First-principles data

1. ZnCaSrN₂ (space group I4mm, tetragonal): r²SCAN unit cell volume (10 atoms) 175.7 Å³, volume per atom 17.57 Å³